We ran r2SCAN with spin–orbit coupling on electrons in β-MgAgSb (space group P4/nmm) (remark: The undoped crystal's own electrons and holes change the coefficient by 10 μV/K or more up to 10²¹ per cm³ at 300 K, up to 10²¹ at 600 K and up to 10²¹ at 900 K, and the second set's often at heavier doping and lower temperature too. Those values, of which some even have their sign reversed, hang on the overlap, and on giving electrons and holes the same relaxation time. r2SCAN can close a real gap. HSE06 gives these bands no gap) and found that its Seebeck coefficient at 300 K (doping 1e+18 per cm³) is 7 μV/K, its Seebeck coefficient at 300 K (doping 1e+19 per cm³) is 7 μV/K, its Seebeck coefficient at 300 K (doping 1e+20 per cm³) is 7 μV/K and its Seebeck coefficient at 300 K (doping 1e+21 per cm³) is -9 μV/K.

When holes in the valence band of Hf4Ba5S13 (space group I4/mmm) is calculated with HSE06 with spin–orbit coupling, the Seebeck coefficient at 300 K (doping 1e+18 per cm³) is 643 μV/K, the Seebeck coefficient at 300 K (doping 1e+19 per cm³) is 446 μV/K, the Seebeck coefficient at 300 K (doping 1e+20 per cm³) is 260 μV/K and the Seebeck coefficient at 300 K (doping 1e+21 per cm³) is 83 μV/K.

We ran HSE06 with spin–orbit coupling on negative charge carriers (e⁻) in CeNa8Si6O18 (space group R-3m) (remark: The electrons are so heavy that they may hop rather than move in bands, which the calculation assumes) and found that its Seebeck coefficient at 300 K (doping 1e+18 per cm³) is -789 μV/K, its Seebeck coefficient at 300 K (doping 1e+19 per cm³) is -591 μV/K, its Seebeck coefficient at 300 K (doping 1e+20 per cm³) is -393 μV/K and its Seebeck coefficient at 300 K (doping 1e+21 per cm³) is -205 μV/K.

We ran r2SCAN with spin–orbit coupling on holes in the valence band of Sn4Li5Na (space group R3m) (remark: The undoped crystal's own electrons and holes change the coefficient by 10 μV/K or more up to 10²¹ per cm³ at 300 K, up to 10²¹ at 600 K and up to 10²¹ at 900 K, and the second set's often at heavier doping and lower temperature too. Those values, of which some even have their sign reversed, hang on the overlap, and on giving electrons and holes the same relaxation time. r2SCAN can close a real gap. HSE06 gives these bands no gap) and found that its Seebeck coefficient at 300 K (doping 1e+18 per cm³) is -11 μV/K, its Seebeck coefficient at 300 K (doping 1e+19 per cm³) is -11 μV/K and its Seebeck coefficient at 300 K (doping 1e+20 per cm³) is -11 μV/K.

When electrons in CaBi2SnO6 (space group R3) is calculated with HSE06 with spin–orbit coupling, the Seebeck coefficient at 300 K (doping 1e+18 per cm³) is -599 μV/K, the Seebeck coefficient at 300 K (doping 1e+19 per cm³) is -402 μV/K, the Seebeck coefficient at 300 K (doping 1e+20 per cm³) is -211 μV/K and the Seebeck coefficient at 300 K (doping 1e+21 per cm³) is -63 μV/K.

When holes in the valence band of 10H-zinc monosulfide is calculated with r2SCAN with spin–orbit coupling, the Seebeck coefficient at 300 K (doping 1e+18 per cm³) is 551 μV/K, the Seebeck coefficient at 300 K (doping 1e+19 per cm³) is 356 μV/K and the Seebeck coefficient at 300 K (doping 1e+20 per cm³) is 183 μV/K.

When negative charge carriers (e⁻) in TlNaK2F6 (space group Fm-3m) is calculated with r2SCAN with spin–orbit coupling, the Seebeck coefficient at 300 K (doping 1e+18 per cm³) is -456 μV/K, the Seebeck coefficient at 300 K (doping 1e+19 per cm³) is -262 μV/K, the Seebeck coefficient at 300 K (doping 1e+20 per cm³) is -99 μV/K and the Seebeck coefficient at 300 K (doping 1e+21 per cm³) is -24 μV/K.

When holes in the valence band of Sn5Ir6B2 (space group P-62m) is calculated with HSE06 with spin–orbit coupling, the Seebeck coefficient at 300 K (doping 1e+18 per cm³) is -1 μV/K, the Seebeck coefficient at 300 K (doping 1e+19 per cm³) is -1 μV/K, the Seebeck coefficient at 300 K (doping 1e+20 per cm³) is 0 μV/K and the Seebeck coefficient at 300 K (doping 1e+21 per cm³) is 8 μV/K.

When negative charge carriers (e⁻) in AuK5As2 (space group P6_3/mmc) is calculated with r2SCAN with spin–orbit coupling (remark: The undoped crystal's own electrons and holes change the coefficient by 10 μV/K or more up to 10¹⁸ per cm³ at 900 K, and the second set's often at heavier doping and lower temperature too. Those values hang on the gap, and on giving electrons and holes the same relaxation time. r2SCAN usually makes a gap too narrow. HSE06 gives these bands a gap of 1.00 eV), the Seebeck coefficient at 300 K (doping 1e+18 per cm³) is -334 μV/K and the Seebeck coefficient at 300 K (doping 1e+19 per cm³) is -151 μV/K.

We ran r2SCAN with spin–orbit coupling on holes in the valence band of RhIn7GeO8 (space group F-43m) (remark: The undoped crystal's own electrons and holes change the coefficient by 10 μV/K or more up to 10¹⁹ per cm³ at 900 K, and the second set's often at heavier doping and lower temperature too. Those values hang on the gap, and on giving electrons and holes the same relaxation time. r2SCAN usually makes a gap too narrow. HSE06 gives these bands a gap of 1.66 eV; The holes are so heavy that they may hop rather than move in bands, which the calculation assumes) and found that its Seebeck coefficient at 300 K (doping 1e+18 per cm³) is 854 μV/K, its Seebeck coefficient at 300 K (doping 1e+19 per cm³) is 656 μV/K, its Seebeck coefficient at 300 K (doping 1e+20 per cm³) is 458 μV/K and its Seebeck coefficient at 300 K (doping 1e+21 per cm³) is 258 μV/K.

When negative charge carriers (e⁻) in SnZnCu2Te2Se2 (space group Fmm2) is calculated with HSE06 with spin–orbit coupling, the Seebeck coefficient at 300 K (doping 1e+18 per cm³) is -301 μV/K, the Seebeck coefficient at 300 K (doping 1e+19 per cm³) is -134 μV/K and the Seebeck coefficient at 300 K (doping 1e+20 per cm³) is -42 μV/K.

When negative charge carriers (e⁻) in Bi2MgSr2 (space group Cmc2_1) is calculated with r2SCAN with spin–orbit coupling (remark: The undoped crystal's own electrons and holes change the coefficient by 10 μV/K or more up to 10¹⁸ per cm³ at 600 K and up to 10¹⁹ at 900 K, and the second set's often at heavier doping and lower temperature too. Those values hang on the gap, and on giving electrons and holes the same relaxation time. r2SCAN usually makes a gap too narrow. HSE06 gives these bands a gap of 0.47 eV), the Seebeck coefficient at 300 K (doping 1e+18 per cm³) is -392 μV/K, the Seebeck coefficient at 300 K (doping 1e+19 per cm³) is -202 μV/K and the Seebeck coefficient at 300 K (doping 1e+20 per cm³) is -61 μV/K.

We ran HSE06 with spin–orbit coupling on electrons in ZrTiO4 (space group I41/a) and found that its Seebeck coefficient at 300 K (doping 1e+18 per cm³) is -727 μV/K, its Seebeck coefficient at 300 K (doping 1e+19 per cm³) is -528 μV/K, its Seebeck coefficient at 300 K (doping 1e+20 per cm³) is -330 μV/K and its Seebeck coefficient at 300 K (doping 1e+21 per cm³) is -136 μV/K.

When electrons in CuZn3InS5 (space group P1) is calculated with HSE06 with spin–orbit coupling, the Seebeck coefficient at 300 K (doping 1e+18 per cm³) is -292 μV/K, the Seebeck coefficient at 300 K (doping 1e+19 per cm³) is -120 μV/K and the Seebeck coefficient at 300 K (doping 1e+20 per cm³) is -32 μV/K.

When holes in the valence band of PtSeS (space group P3m1) is calculated with r2SCAN with spin–orbit coupling (remark: The undoped crystal's own electrons and holes change the coefficient by 10 μV/K or more up to 10¹⁸ per cm³ at 300 K, up to 10¹⁹ at 600 K and up to 10²⁰ at 900 K, and the second set's often at heavier doping and lower temperature too. Those values, of which some even have their sign reversed, hang on the gap, and on giving electrons and holes the same relaxation time. r2SCAN usually makes a gap too narrow. HSE06 gives these bands a gap of 0.58 eV), the Seebeck coefficient at 300 K (doping 1e+18 per cm³) is 451 μV/K, the Seebeck coefficient at 300 K (doping 1e+19 per cm³) is 316 μV/K, the Seebeck coefficient at 300 K (doping 1e+20 per cm³) is 150 μV/K and the Seebeck coefficient at 300 K (doping 1e+21 per cm³) is 43 μV/K.

When electrons in Na2Si2O5 (space group P21/c) is calculated with HSE06 with spin–orbit coupling, the Seebeck coefficient at 300 K (doping 1e+18 per cm³) is -402 μV/K, the Seebeck coefficient at 300 K (doping 1e+19 per cm³) is -211 μV/K and the Seebeck coefficient at 300 K (doping 1e+20 per cm³) is -71 μV/K.

When negative charge carriers (e⁻) in lanthanum diarsenide (space group P2_1/c) is calculated with HSE06 with spin–orbit coupling, the Seebeck coefficient at 300 K (doping 1e+18 per cm³) is -453 μV/K, the Seebeck coefficient at 300 K (doping 1e+19 per cm³) is -261 μV/K, the Seebeck coefficient at 300 K (doping 1e+20 per cm³) is -99 μV/K and the Seebeck coefficient at 300 K (doping 1e+21 per cm³) is -22 μV/K.

We ran HSE06 with spin–orbit coupling on negative charge carriers (e⁻) in ZnCaOSe (space group P6_3mc) and found that its Seebeck coefficient at 300 K (doping 1e+18 per cm³) is -306 μV/K, its Seebeck coefficient at 300 K (doping 1e+19 per cm³) is -129 μV/K and its Seebeck coefficient at 300 K (doping 1e+20 per cm³) is -34 μV/K.

We ran HSE06 with spin–orbit coupling on negative charge carriers (e⁻) in Al4BaS7 (space group Pmn2_1) and found that its Seebeck coefficient at 300 K (doping 1e+18 per cm³) is -439 μV/K, its Seebeck coefficient at 300 K (doping 1e+19 per cm³) is -246 μV/K, its Seebeck coefficient at 300 K (doping 1e+20 per cm³) is -93 μV/K and its Seebeck coefficient at 300 K (doping 1e+21 per cm³) is -46 μV/K.

We ran r2SCAN with spin–orbit coupling on negative charge carriers (e⁻) in Al3GaO6 (space group R-3) and found that its Seebeck coefficient at 300 K (doping 1e+18 per cm³) is -373 μV/K, its Seebeck coefficient at 300 K (doping 1e+19 per cm³) is -185 μV/K and its Seebeck coefficient at 300 K (doping 1e+20 per cm³) is -55 μV/K.

We ran r2SCAN with spin–orbit coupling on holes in the valence band of CaSnAs2O8 (space group C2/m) and found that its Seebeck coefficient at 300 K (doping 1e+18 per cm³) is 696 μV/K, its Seebeck coefficient at 300 K (doping 1e+19 per cm³) is 498 μV/K, its Seebeck coefficient at 300 K (doping 1e+20 per cm³) is 302 μV/K and its Seebeck coefficient at 300 K (doping 1e+21 per cm³) is 118 μV/K.

We ran HSE06 with spin–orbit coupling on holes in the valence band of Ca2Ba2P2S (space group I4/mmm) and found that its Seebeck coefficient at 300 K (doping 1e+18 per cm³) is 564 μV/K, its Seebeck coefficient at 300 K (doping 1e+19 per cm³) is 366 μV/K and its Seebeck coefficient at 300 K (doping 1e+20 per cm³) is 171 μV/K.

When holes in the valence band of strontium pyrosulfate (space group P-1) is calculated with HSE06 with spin–orbit coupling (remark: The holes are so heavy that they may hop rather than move in bands, which the calculation assumes), the Seebeck coefficient at 300 K (doping 1e+18 per cm³) is 788 μV/K, the Seebeck coefficient at 300 K (doping 1e+19 per cm³) is 590 μV/K, the Seebeck coefficient at 300 K (doping 1e+20 per cm³) is 391 μV/K and the Seebeck coefficient at 300 K (doping 1e+21 per cm³) is 191 μV/K.

We ran r2SCAN with spin–orbit coupling on holes in the valence band of Ti2ZrPb3O9 (space group Pmm2) and found that its Seebeck coefficient at 300 K (doping 1e+18 per cm³) is 493 μV/K, its Seebeck coefficient at 300 K (doping 1e+19 per cm³) is 298 μV/K, its Seebeck coefficient at 300 K (doping 1e+20 per cm³) is 125 μV/K and its Seebeck coefficient at 300 K (doping 1e+21 per cm³) is 31 μV/K.